Calculated properties

Q: What does r2SCAN give for La8NiRuRh2 (P2/m)?
A: The average net Bader charge per La atom is 0.98 e, the average net Bader charge per Ni atom is -1.75 e, the average net Bader charge per Ru atom is -2.09 e and the average net Bader charge per Rh atom is -2.01 e.

Q: What does r2SCAN give for tetragonal GaHfRh2 (P4/mmm)?
A: The average net Bader charge per Rh atom is -1.00 e, the average net Bader charge per Hf atom is 1.76 e and the average net Bader charge per Ga atom is 0.25 e.

Q: What does r2SCAN give for tetragonal Al5FeLa (P4/mmm)?
A: The average net Bader charge per La atom is 0.94 e, the average net Bader charge per Fe atom is -2.79 e and the average net Bader charge per Al atom is 0.37 e.

Task: estimate the r2SCAN result for hexagonal Al2AgMg3Y3 (P-62m).
Answer: average net Bader charge per Y atom 1.48 e, average net Bader charge per Mg atom 1.30 e, average net Bader charge per Ag atom -3.04 e and average net Bader charge per Al atom -2.64 e

Q: What does r2SCAN give for monoclinic Ti3RhSr4O12 (C2/m)?
A: The average net Bader charge per Sr atom is 1.63 e, the average net Bader charge per Rh atom is 1.67 e, the average net Bader charge per Ti atom is 2.32 e and the average net Bader charge per O atom is -1.26 e.

Q: What does r²SCAN+U give for monoclinic MoZnF5 (P21/c)?
A: The average net Bader charge per Zn atom is 1.54 e, the average net Bader charge per Mo atom is 2.21 e and the average net Bader charge per F atom is -0.75 e.

Q: What does r2SCAN give for cubic GaRhCoTa (F-43m)?
A: The average net Bader charge per Ta atom is 1.30 e, the average net Bader charge per Co atom is -0.25 e, the average net Bader charge per Rh atom is -1.24 e and the average net Bader charge per Ga atom is 0.19 e.

Q: What does r2SCAN give for Hf5Si4 (P63/mcm)?
A: The average net Bader charge per Hf atom is 1.26 e and the average net Bader charge per Si atom is -1.58 e.

Task: estimate the r2SCAN result for orthorhombic Ga2In2Pd3 (Immm).
Answer: average net Bader charge per Pd atom -0.66 e, average net Bader charge per In atom 0.59 e and average net Bader charge per Ga atom 0.40 e

Q: What does r²SCAN+rVV10 give for AmScSb (P4/nmm)?
A: The average net Bader charge per Am atom is 0.91 e, the average net Bader charge per Sc atom is 1.12 e and the average net Bader charge per Sb atom is -2.03 e.

Q: What does r2SCAN give for CaSc3Ru2 (P4/mmm)?
A: The average net Bader charge per Ca atom is 0.96 e, the average net Bader charge per Sc atom is 1.23 e and the average net Bader charge per Ru atom is -2.04 e.

Q: What does r2SCAN give for monoclinic Al3YN4 (Cm)?
A: The average net Bader charge per Y atom is 1.93 e, the average net Bader charge per Al atom is 2.46 e and the average net Bader charge per N atom is -2.33 e.